r2SCAN gives Ba₃SrCu₂Se₄ (#121) a net magnetic moment of 0.25 μB/formula unit.

r2SCAN gives PdPbBi (#107) a total magnetic moment of 0.00 μB/formula unit.